Calculated properties

## natisite-type Na2TiGeO5
r2SCAN meta-GGA results
second-order elastic constant C11: 184 GPa
second-order elastic constant C12: 72.8 GPa
second-order elastic constant C13: 62.2 GPa
second-order elastic constant C33: 112 GPa
second-order elastic constant C44: 51.2 GPa
second-order elastic constant C66: 50.0 GPa

## KCaRhH6 (space group F-43m, no. 216)
r2SCAN meta-GGA results
second-order elastic constant C11: 73.7 GPa
second-order elastic constant C12: 21.9 GPa
second-order elastic constant C44: 19.5 GPa

## Dy3Tl5 (space group Cmcm, no. 63)
r2SCAN meta-GGA results
second-order elastic constant C44: 18.9 GPa
second-order elastic constant C55: 21.4 GPa
second-order elastic constant C66: 33.1 GPa

## Al2Ti7O15 (space group P-1, no. 2)
r²SCAN+U results
second-order elastic constant C44: 65.9 GPa
second-order elastic constant C55: 89.0 GPa
second-order elastic constant C66: 108 GPa
second-order elastic constant C14: -10.5 GPa
second-order elastic constant C15: -0.3 GPa
second-order elastic constant C16: 0.6 GPa

## CdAs (space group Pbca, no. 61)
r2SCAN meta-GGA results
second-order elastic constant C44: 20.0 GPa
second-order elastic constant C55: 34.8 GPa
second-order elastic constant C66: 27.9 GPa

## CuMgIn4S8 (space group R3m, no. 160)
r2SCAN meta-GGA results
second-order elastic constant C11: 118 GPa
second-order elastic constant C12: 62.5 GPa
second-order elastic constant C13: 51.7 GPa
second-order elastic constant C33: 109 GPa
second-order elastic constant C44: 21.0 GPa
second-order elastic constant C14: 8.7 GPa

## Ba3MgW2O9 (space group C2)
r²SCAN+U results
second-order elastic constant C44: 77.4 GPa
second-order elastic constant C55: 70.7 GPa
second-order elastic constant C66: 73.0 GPa
second-order elastic constant C15: 9.4 GPa
second-order elastic constant C25: -7.9 GPa
second-order elastic constant C35: 9.7 GPa

## Pt9Al2Sb (space group P4/mmm, no. 123)
r2SCAN meta-GGA results
second-order elastic constant C11: 322 GPa
second-order elastic constant C12: 194 GPa
second-order elastic constant C13: 189 GPa
second-order elastic constant C33: 315 GPa
second-order elastic constant C44: 78.6 GPa
second-order elastic constant C66: 88.5 GPa

## Ba2SrV2O8 (space group R3m, no. 160)
r2SCAN meta-GGA results
second-order elastic constant C11: 114 GPa
second-order elastic constant C12: 57.1 GPa
second-order elastic constant C13: 58.6 GPa
second-order elastic constant C33: 177 GPa
second-order elastic constant C44: 28.4 GPa
second-order elastic constant C14: -1.9 GPa

## C9H6S2 (space group P-1, no. 2)
r²SCAN+rVV10 results
second-order elastic constant C24: -3.1 GPa
second-order elastic constant C25: 0.3 GPa
second-order elastic constant C26: 5.9 GPa
second-order elastic constant C34: -4.4 GPa
second-order elastic constant C35: 2.0 GPa
second-order elastic constant C36: -1.4 GPa

## BaSb2Se4 (space group P21/c, no. 14)
r²SCAN+rVV10 results
second-order elastic constant C11: 47.1 GPa
second-order elastic constant C12: 22.9 GPa
second-order elastic constant C13: 26.6 GPa
second-order elastic constant C22: 44.9 GPa
second-order elastic constant C23: 19.0 GPa
second-order elastic constant C33: 49.6 GPa

## CuRhSe4 (space group P2/m)
r2SCAN meta-GGA results
second-order elastic constant C11: 85.9 GPa
second-order elastic constant C12: 41.3 GPa
second-order elastic constant C13: 12.8 GPa
second-order elastic constant C22: 150 GPa
second-order elastic constant C23: 33.1 GPa
second-order elastic constant C33: 75.9 GPa